Formula, Space group, experiment, Theory, Remark, Result
C, Fd-3m, "zone-centre LO phonon 39.9 THz, or 1330 cm⁻¹ (diamond, 300 K, TO and LO degenerate at zone centre, Raman spectroscopy)", r2SCANh, -, highest Γ-point phonon frequency including LO-TO splitting 1351 cm-1
silver molybdate, Fd-3m, -, PBE+U, -, highest Γ-point phonon frequency including LO-TO splitting 834 cm-1
rock-salt niobium carbide, -, -, r2SCAN+D3, "the same as without the splitting, since it is a metal in r²SCAN+D3", highest Γ-point phonon frequency including LO-TO splitting 522 cm-1
olivine-type lithium nickel phosphate, -, -, HSE06 hybrid DFT, -, highest Γ-point phonon frequency including LO-TO splitting 1194 cm-1
Bi2Mo2O9, P21/c, -, DFT-LDA, -, highest Γ-point phonon frequency including LO-TO splitting 915 cm-1
gallium antimonide, -, "zone-centre LO phonon 233 cm⁻¹ (sphalerite, 298 K)", HSEsol, -, highest Γ-point phonon frequency including LO-TO splitting 241 cm-1; ω_LO(q → 0) 241 cm-1